{"compound": "rhombohedral Sc3GaO6", "space_group": "R3, no. 146", "method": "PET-OMat-S (machine-learned potential)", "cell volume V (hexagonal axes) [Å³]": 344.8, "number of formula units Z": 3}
{"compound": "SiSn", "space_group": "P63/mmc", "method": "DFT (PBE)", "cell volume V (4 atoms) [Å³]": 91.07}
{"compound": "Sc4AsP2", "space_group": "C2/c", "method": "DFT (r2SCAN)", "cell volume V (Z = 4) [Å³]": 594.2, "volume per atom [Å³]": 21.22}
{"compound": "diamond-cubic Ge", "space_group": "Fd-3m", "method": "GFN1-xTB (tight binding)", "cell volume V [Å³]": 195.1, "number of atoms in the cell": 8}
{"compound": "rhombohedral Pa2CCl2", "space_group": "R-3m, no. 166", "method": "r2SCAN+D4", "cell volume V (hexagonal axes) [Å³]": 324.9, "number of formula units Z": 3}
{"compound": "tetragonal CdSnO2", "space_group": "P4mm, no. 99", "method": "PBE+D3(BJ)", "cell volume V [Å³]": 68.07, "number of formula units Z": 1}
{"compound": "hexagonal HfOsP", "space_group": "P-62m, no. 189", "method": "DFT (r2SCAN)", "cell volume V [Å³]": 135.3, "number of atoms in the cell": 9, "volume per atom [Å³]": 15.03}
{"compound": "CsBH4", "space_group": "P42/nmc", "method": "DFT (r2SCAN)", "cell volume V [Å³]": 197.2, "number of formula units Z": 2, "volume per atom [Å³]": 16.43}
{"compound": "trigonal RuNi", "space_group": "P3m1, no. 156", "method": "PET-OMat-S (machine-learned potential)", "cell volume V (6 atoms) [Å³]": 75.04, "volume per atom [Å³]": 12.51}
{"compound": "monoclinic W2P3", "space_group": "C2/m, no. 12", "method": "r2SCAN+D3(BJ)-ATM+SOC", "cell volume V (20 atoms) [Å³]": 307.3}
{"compound": "orthorhombic Cu2SeBr2", "space_group": "Pmmm, no. 47", "method": "rev-vdW-DF2", "cell volume V [Å³]": 130.8, "number of atoms in the cell": 5}
{"compound": "tetragonal NbNiAl2", "space_group": "I4/mmm, no. 139", "method": "DFT (PBE)", "cell volume V [Å³]": 117.3, "number of formula units Z": 2}
{"compound": "monoclinic SbFeNi2O6", "space_group": "P21/c, no. 14", "method": "PBE+U", "cell volume V [Å³]": 213.2, "number of formula units Z": 2}
{"compound": "orthorhombic Ni2CuSn", "space_group": "Pmmm, no. 47", "method": "r2SCAN+rVV10", "cell volume V [Å³]": 205.2, "number of atoms in the cell": 16}
{"compound": "Hf3ZrC4", "space_group": "Pmmm", "method": "DFT (LDA)", "cell volume V [Å³]": 96.84, "number of formula units Z": 1, "volume per atom [Å³]": 12.11}
{"compound": "orthorhombic Cs2ZrTe3", "space_group": "Cmcm, no. 63", "method": "DFT (PBE)", "cell volume V [Å³]": 1369, "number of atoms in the cell": 24, "volume per atom [Å³]": 57.03}
{"compound": "tetragonal Cs2NaSbF6", "space_group": "P4/nmm, no. 129", "method": "r2SCAN+rVV10", "cell volume V [Å³]": 382.4, "number of atoms in the cell": 20, "volume per atom [Å³]": 19.12}
{"compound": "rhombohedral GaAl2B2Sb5", "space_group": "R3m, no. 160", "method": "DFT (r2SCAN)", "cell volume V (hexagonal axes) [Å³]": 741.1, "number of formula units Z": 3}
{"compound": "MgAgAs-type ScAuSn", "method": "PET-OMAD-S (machine-learned potential)", "cell volume V [Å³]": 264.0, "number of formula units Z": 4, "volume per atom [Å³]": 22.00}
{"compound": "rhombohedral Pb6CdSTe6", "space_group": "R3m, no. 160", "method": "DFT (r2SCAN)", "cell volume V (hexagonal axes) [Å³]": 1368, "number of atoms in the cell": 42}
{"compound": "CrV2MoN4", "space_group": "P-3m1", "method": "SCAN+rVV10", "cell volume V [Å³]": 69.60, "number of formula units Z": 1}
{"compound": "monoclinic LuMoO4", "space_group": "P2/c, no. 13", "method": "DFT (r2SCAN)", "cell volume V [Å³]": 139.9, "number of formula units Z": 2}
{"compound": "tetragonal copper silver sulfide (AgCuS)", "space_group": "P4/nmm, no. 129", "method": "DFT (PBEsol)", "cell volume V (6 atoms) [Å³]": 91.68}
{"compound": "hexagonal TaMoSe4", "space_group": "P-6m2, no. 187", "method": "rev-vdW-DF2", "cell volume V (Z = 1) [Å³]": 127.8}
{"compound": "CdZnHg2STe3", "space_group": "Amm2", "method": "DFT (r2SCAN)", "cell volume V [Å³]": 497.9, "number of atoms in the cell": 16}
{"compound": "La3Y5O12", "space_group": "Pm", "method": "MACE-MPA-0 (machine-learned potential)", "cell volume V (20 atoms) [Å³]": 285.4, "volume per atom [Å³]": 14.27}
{"compound": "tetragonal Rb2MgGeTe4", "space_group": "I-42m, no. 121", "method": "DFT (PBEsol)", "cell volume V (Z = 2) [Å³]": 543.5}
{"compound": "orthorhombic In6Ga2Te7S", "space_group": "Amm2, no. 38", "method": "DFT (r2SCAN)", "cell volume V [Å³]": 1002, "number of formula units Z": 2}
{"compound": "ScTaO4", "space_group": "P-4m2", "method": "MACE-MPA-0 (machine-learned potential)", "cell volume V (Z = 1) [Å³]": 64.59, "volume per atom [Å³]": 10.77}
{"compound": "Fr2RbBiH2F4", "space_group": "I4/mmm", "method": "N12", "cell volume V [Å³]": 477.6, "number of formula units Z": 2}
{"compound": "cubic AcHg2Sn", "space_group": "Fm-3m, no. 225", "method": "DFT (r2SCAN)", "cell volume V (Z = 4) [Å³]": 449.8, "volume per atom [Å³]": 28.11}
{"compound": "La2CuTiO6", "space_group": "P4/mmm", "method": "r2SCAN+U", "cell volume V (10 atoms) [Å³]": 120.9}